First-principles data

With r2SCAN, we obtain for the (0001) face of Fe7Pt6 intermetallic (space group R-3m) an adsorption energy of whole H2S in r2SCAN of -0.59 eV.
Calculations on MgCdS2 (magnesium cadmium sulfide) (space group P-4m2) with r2SCAN yield a bulk over shear modulus of 3.18, a longitudinal sound speed of 4.95 km/s, a transverse sound speed of 2.33 km/s, a mean sound speed of 2.62 km/s, a Debye temperature of 271 K and a minimum lattice thermal conductivity of 0.64 W/(m K).